monoclinic K2SnCd2Te4 (C2/m) was studied in r²SCAN, where its mean distance between the potassium site and the 14 closest atoms equals 4.031 Å.